Computed values

Crystal & Space group & Theory & Electron effective mass [electron masses] \\
\hline
Cl3 H2 I1 Rb6 & C2/m & r2SCAN+rVV10 & 0.87 \\